Computed values

[r²SCAN] Ta2TeSe2 (P21/m, no. 11): DOS at the Fermi level = 0.39 per eV per atom
[r²SCAN] Li2Sb (P-62c, no. 190): DOS at the Fermi level = 0.16 per eV per atom
[r²SCAN] Mg2Pd4Al3 (C2/m): DOS at the Fermi level = 0.32 per eV per atom
[r²SCAN] Ti5Pt6Zn (Immm, no. 71): DOS at the Fermi level = 0.64 per eV per atom
[r²SCAN] Sc8Si3AsTe4 (R-3m): DOS at the Fermi level = 0.21 per eV per atom
[r²SCAN] Ba2Au3ZnGe4 (P-4m2): DOS at the Fermi level = 0.38 per eV per atom
[r²SCAN] MnCoRhGa (F-43m, no. 216): DOS at the Fermi level = 0.26 per eV per atom
[r²SCAN+rVV10] LaYAg2Sb4 (P4mm, no. 99): DOS at the Fermi level = 0.21 per eV per atom
[r²SCAN+rVV10] Nb3Te5 (P1, no. 1): DOS at the Fermi level = 0.31 per eV per atom
[r²SCAN] ThNiSi (I41md, no. 109): DOS at the Fermi level = 0.76 per eV per atom
[r²SCAN] La6CoRhPt2 (R3, no. 146): DOS at the Fermi level = 0.81 per eV per atom
[r²SCAN] BaAg7Zn5 (Imm2): DOS at the Fermi level = 0.34 per eV per atom